DFT results

## Ca1 Cu2 P2 (P-3m1, trigonal)
r2SCAN meta-GGA results
mass density: 4.396 g cm⁻³
mean nearest-neighbour distance: 2.434 angstrom
a-axis length: 3.850 angstrom
⟨dNN⟩ (Cu site, 4-fold coordination): 2.322 angstrom

## O6 Ru2 V1 (Pc, monoclinic)
r²SCAN+U results
mass density: 6.31 g cm⁻³
E_hull (compound itself excluded from the hull): 8 meV per atom

## amorphous Si92P8 oxide
r²SCAN+rVV10 results
remark: a learned potential made the glass
ρ: 2.212 g cm⁻³
Young's modulus: 59.764 GPa
average cation coordination number: 3.985
average nearest-neighbor bond length: 1.614 angstrom
formation energy E_f: -2.895 eV per atom

## Cs1 Ga1 S1 Te1 (C2/c, monoclinic)
r2SCAN meta-GGA results
mass density: 4.30 g cm⁻³
E_hull (compound itself excluded from the hull): -11 meV per atom
energy of cohesion: 3.28 eV per atom

## Y2C electride (R-3m)
r2SCAN meta-GGA results
mass density: 4.53 g cm⁻³
energy of cohesion: 5.70 eV per atom
total density of states (TDOS) at EF: 0.412 per eV per atom

## Cu1 S2 Ti1 (P2/m, monoclinic)
r²SCAN+rVV10 results
mass density: 4.51 g cm⁻³
energy of cohesion: 4.93 eV per atom
total density of states (TDOS) at EF: 0.482 per eV per atom

## As4 Cd1 Ga4 Te1 (R3m, rhombohedral)
r2SCAN meta-GGA results
mass density: 5.475 g cm⁻³
mean nearest-neighbour distance: 2.498 angstrom
a-axis length: 4.084 angstrom
lattice constant c: 51.56 angstrom
⟨dNN⟩ (As site, 4-fold coordination): 2.486 angstrom

## nickel ditelluride (Pnnm, orthorhombic)
r²SCAN+rVV10 results
mass density: 7.75 g cm⁻³
E_hull (compound itself excluded from the hull): 64 meV per atom
energy of cohesion: 3.49 eV per atom
total density of states (TDOS) at EF: 0.57 per eV per atom
measured: NiTe2 (melonite, P-3m1): density = 7.575 g/cm³ (X-ray density)

## amorphous Si–Zr–Al–O (22.2 at.% Si, 6.8 at.% Zr, 5.1 at.% Al and 65.8 at.% O)
r²SCAN+rVV10 results
remark: a learned potential made the glass
ρ: 2.865 g cm⁻³
Young's modulus: 73.104 GPa
average cation coordination number: 4.333
average nearest-neighbor bond length: 1.761 angstrom
formation energy E_f: -3.087 eV per atom

## K1 Se4 U1 (C2/m, monoclinic)
r²SCAN+rVV10 results
mass density: 5.73 g cm⁻³
E_hull (compound itself excluded from the hull): 37 meV per atom
energy of cohesion: 4.15 eV per atom

## Cu1 O5 Sr4 (R-3m, rhombohedral)
r2SCAN meta-GGA results
mass density: 4.71 g cm⁻³
E_hull (compound itself excluded from the hull): 159 meV per atom
energy of cohesion: 4.95 eV per atom

## NaCl-type tin monotelluride
r2SCAN meta-GGA results
mass density: 6.33 g cm⁻³
E_hull (compound itself excluded from the hull): -31 meV per atom
energy of cohesion: 3.03 eV per atom
measured: density = 6.44 g/cm³ (rock salt, 300 K), cohesive energy = 568 kJ/mol (heats of formation)

## Co2TiSi (Fm-3m)
r2SCAN meta-GGA results
mass density: 6.90 g cm⁻³
E_hull (compound itself excluded from the hull): -98 meV per atom
energy of cohesion: 5.39 eV per atom
total density of states (TDOS) at EF: 0.20 per eV per atom

## Ni2 Sb2 Sr1 (I4/mmm, tetragonal)
r2SCAN meta-GGA results
mass density: 7.00 g cm⁻³
E_hull (compound itself excluded from the hull): 13 meV per atom
energy of cohesion: 3.78 eV per atom
total density of states (TDOS) at EF: 0.47 per eV per atom

## Sr6CaY2O9 (P-31m)
r²SCAN+rVV10 results
mass density: 5.23 g cm⁻³
E_hull (compound itself excluded from the hull): 81 meV per atom
energy of cohesion: 5.75 eV per atom
total density of states (TDOS) at EF: 0.18 per eV per atom

## rock-salt AlP (Fm-3m)
r2SCAN meta-GGA results
mass density: 3.004 g cm⁻³
mean nearest-neighbour distance: 2.521 angstrom
a-axis length: 5.042 angstrom
⟨dNN⟩ (Al site, 6-fold coordination): 2.521 angstrom
measured: AlP (cubic, F-43m): density = 2.4 g/cm³ (300 K)